Calculated properties

Compound  Space group  Theory  Remark  Bulk modulus [GPa]  expt.
rhombohedral Zr5W2  #166  PET-MAD-S 1.6 (machine-learned potential)  doubtful: the cells may differ in a second way, such as a distortion that only some of them made, so their differences needn't come from the stated change  100  -
rhombohedral Ca2PtGaO6  #148  HSE06  -  181  -
BiInSeS2  Pnma  r2SCAN  -  28  -
Li2Ba2ThS5  C2/m  r2SCAN+rVV10  -  45  -
tetragonal NaBH4  #137  AM05  -  18  bulk modulus = 22.2 GPa (tetragonal)
tetragonal LaRh2SbP  #129  r2SCAN  -  137  -
hexagonal PdPtSi  #189  r2SCAN  -  212  -
monoclinic CsSF5  #11  r2SCAN  -  12  -
tetragonal CaYS2  #123  PBEsol  -  83  -
tetragonal Ba2LaCu2TaO8  #123  r2SCAN  -  140  -
GePb2SiC3Sn  P1  PET-OMat-S (machine-learned potential)  -  85  -
orthorhombic Ta4Mo3Fe  #47  r2SCAN  -  227  -
orthorhombic AlHS  #58  r2SCAN+rVV10  -  19  -
Sr2Ga2O5  Pbca  r2SCAN  -  80  -
tetragonal Zr2SiPTe2  #115  HSE06+D3(BJ)  -  72  -
monoclinic K2ScSbTeS3  #6  PBEsol  -  39  -
tetragonal Mo3Co4ZnGe4  #121  r2SCAN+rVV10  -  199  -
tetragonal NbCu2Zn3  #123  r2SCAN  -  144  -
tetragonal Nb4GeB  #124  r2SCAN  -  206  -
tetragonal Rh7AsP3  #139  PBEsol  -  185  -
rhombohedral Ti2CN  #166  r2SCAN+rVV10  -  286  -
tetragonal LuFe2B2  #139  r2SCAN  -  195  -
monoclinic ThB4O8  #15  r2SCAN  -  168  -
Li3As  P63/mmc  r2SCAN+rVV10  -  37  -
trigonal MgHg5S2Te4  #156  PBEsol  -  44  -
hexagonal Y3NiIn5  #189  r2SCAN  -  74  -
Mg11Rh2  I-43m  r2SCAN  -  57  -
CaLaAgFeO6  P1  r2SCAN+U  -  124  -
TiSnS2Te2  P3m1  rVV10  -  29  -
tetragonal Sm2BiO2  #139  r2SCAN  -  73  -
Nb2RuMo  Pmmm  r2SCAN  -  236  -
monoclinic CaCuP4O12  #15  r2SCAN  -  39  -